## Na2LuInO4 [R-3m]
r²SCAN+rVV10 results
energy above competing phases: 4 meV/atom

## CoCr5S8 [I-4m2]
r2SCAN meta-GGA results
energy above competing phases: 18 meV/atom

## GdGaAl [P-6m2]
r2SCAN meta-GGA results
energy above competing phases: 28 meV/atom
states at Fermi level: 0.41 per eV per atom

## Tl4BaSBr4 [I4/mmm]
r2SCAN meta-GGA results
energy above competing phases: 42 meV/atom

## CrFe2Co2B5 [P2_1/m]
r2SCAN meta-GGA results
energy above competing phases: 18 meV/atom
cohesive energy: 5.61 eV/atom
states at Fermi level: 0.35 per eV per atom

## PtAg [P6_3/mmc]
r2SCAN meta-GGA results
energy above competing phases: 6 meV/atom
states at Fermi level: 0.38 per eV per atom

## ZnMn2GeN4 [I-42m]
r2SCAN meta-GGA results
energy above competing phases: 173 meV/atom
states at Fermi level: 0.23 per eV per atom

## NbI4Cl [I4]
r²SCAN+rVV10 results
energy above competing phases: 55 meV/atom

## Ti5B4S3 [P-6m2]
GGA-PBE results
energy above competing phases: 32 meV/atom
cohesive energy: 6.29 eV/atom
states at Fermi level: 0.10 per eV per atom

## Zr2Tl3Ge2Te2 [I4/mmm]
r2SCAN meta-GGA results
energy above competing phases: 38 meV/atom

## La2BeN2 [I4/mmm]
r²SCAN+rVV10 results
energy above competing phases: 41 meV/atom
states at Fermi level: 0.45 per eV per atom

## Th2Pd3Ge4 [Cmcm]
r2SCAN meta-GGA results
energy above competing phases: 23 meV/atom
cohesive energy: 5.20 eV/atom
states at Fermi level: 0.45 per eV per atom